Simulation summary

| Crystal | Symmetry | Case | Method | Remark | Result |
|---|---|---|---|---|---|
| Cs2Na3TlO4 | P21/c | - | r²SCAN | - | calculated energy band gap 2.04 eV |
| AmMo(PO4)2 | C2/m | - | r2SCAN+U | - | enthalpy of formation -2.69 eV atom⁻¹ |
| silver tantalate | R-3c | point defect Ag_{i}, chemical potentials set by the host's decomposition products | r2SCAN with HSE06 band edges | - | formation energy at the VBM for charge state +1 1.66 eV; formation energy at the VBM for charge state -1 8.41 eV |
| CdZn7Se8 | F-43m | - | r²SCAN | signs depend on the cell's orientation | ionic contribution to the clamped EO tensor element r41 0.31 pm/V |
| β-Ga2O3 | C2/m | In on Ga's site next to a vacancy of Ga | r²SCAN | In_Ga–v_Ga(-3) may not be converged; In_Ga–v_Ga can rearrange into a lower defect; v_Ga can rearrange into a lower defect | E_bind (> 0 is attractive) for (In_{Ga}–V_{Ga}) (q = -3) formed from In_{Ga} (q = 0) + V_{Ga} (q = -3) 0.01 eV |
| B2 YIn | - | - | r²SCAN | - | net magnetic moment μ 0.00 μB/atom |
| TiTaCu | P4/nmm | - | PBEsol | - | enthalpy of formation -0.08 eV atom⁻¹ |
| (10-10) La7Mo7O30 surface | R-3 | outermost layer 2 O (out of 5 O), subsurface 2 O (out of 3 O), La (out of LaO), LaO, Mo, Mo (out of MoO), O, O (out of MoO), O (out of LaO), O, O (out of 3 O), 2 O, 3 O (out of 5 O) and LaMo | r2SCAN+U | - | surface formation energy 0.54 J/m² |
| BaGe3Se4 | Pm | - | r2SCAN+rVV10 | - | shear modulus 20.6 GPa; elastic modulus 51.3 GPa; transverse contraction ratio 0.24; density ρ 5.30 g cm⁻³; hydrostatic bulk modulus 33.0 GPa; universal anisotropy index A^U 0.79 |
| BaSr2As | R3m | - | r2SCAN+rVV10 | - | shear modulus 8.1 GPa; elastic modulus 20.6 GPa; transverse contraction ratio 0.28; density ρ 3.30 g cm⁻³; hydrostatic bulk modulus 14.7 GPa; universal anisotropy index A^U 1.1 |
| Sr3Mn2O7 | I4/mmm | (001) surface, ending in O over Sr | r2SCAN+U | - | local magnetic moment of the topmost Mn atoms 2.53 μB |
| HfZr5N5 | C2/m | - | PBEsol | - | enthalpy of formation -1.79 eV atom⁻¹ |
| sulvanite-type Cu3VTe4 | P-43m | - | r²SCAN | - | volume per atom 25.7 Å^3/atom |
| Cu2Co2PtNi | P4/mmm | - | PBEsol | - | elastic stiffness coefficient c13 177.6 GPa; elastic stiffness coefficient c33 238.0 GPa; elastic stiffness coefficient c44 143.8 GPa; maximum atom-resolved spin moment 1.724 μB; isotropic Poisson ratio (VRH) 0.304; speed of sound (longitudinal, polycrystalline) 5.339 km s⁻¹ |
| Mn3In2Br8 | C2/m | - | r2SCAN+U+rVV10 | - | mean energy of the filled bromine 4p states measured from the valence band edge -2.68 eV |
| (021) SrV2O5 surface | Pmmn | outermost layer O, subsurface O and V | r2SCAN+U | - | outward displacement of the outermost O atoms relative to the slab centre -0.16 Å |
| Si3Ge(112) (P-4m2) [diamond structure (110)]/Ga2AsP(100) (P-4m2) [zincblende (110)] heterostructure, lattice match 2 | - | - | r2SCAN+rVV10 | not checked against measurements | valence-band offset (film minus the substrate) 0.26 eV; conduction-band offset (film minus the substrate) -0.67 eV |
| interface between Tl(0001) and Ca-ended CaZrO3(010) | - | - | r2SCAN+rVV10 | this method failed a lab check: a work of adhesion's change between two substrates | work of separation 0.580 J/m²; adhesion energy W_ad (capped at twice the metal's surface energy) 0.579 J/m²; contact angle θ 76.5 ° |
| Rb4ZrSe4 | P42/nmc | - | HSE06 | - | calculated smallest valence-to-conduction band separation at the same k-point 3.66 eV |
| Fe2OsBr8 | C2/m | - | r2SCAN+U+rVV10 | - | enthalpy of formation -0.45 eV atom⁻¹ |
| CaBiO2Cl | P21/m | - | r²SCAN | - | bulk modulus divided by modulus of rigidity 2.38; longitudinal sound velocity v_L 3.83 km s⁻¹; shear sound velocity 1.98 km s⁻¹; mean sound speed 2.22 km s⁻¹; Debye temp. 244 K; κ_min 0.59 W/(m·K) |
| (102) KBaAg2Te4 surface | I4mm | - | r2SCAN+rVV10 | - | surface formation energy 0.48 J/m² |
| bixbyite indium oxide | - | F_{O}-C_{O} pair | r²SCAN | the host may rearrange around C_O–F_O(+5); C_O–F_O(+5) may not be converged | (3+/5+) CTL above the VBM 1.02 eV |
| La2ZnIn8 | P4/mmm | - | r²SCAN | - | spectral width of the hyperbolic regime 0.00 eV; average interband ε₂ between 800 and 2500 nm 54 |